Computed values

Crystal	Space group	Method	Lattice thermal conductivity anisotropy ratio κ_max/κ_min at 300 K (BTE, r2SCAN)	Minimum over directions of the lattice thermal conductivity κ_l at 300 K from r2SCAN Boltzmann transport [W/mK]	Mean phonon Γ/ω (r2SCAN, 300 K) [%]	Isotropic average of the lattice thermal conductivity tensor at 300 K (Boltzmann transport, r2SCAN meta-GGA) [W/mK]
Mg3ZnS4	P-43m	Boltzmann equation in r2SCAN	1.00	17.72	0.8	17.72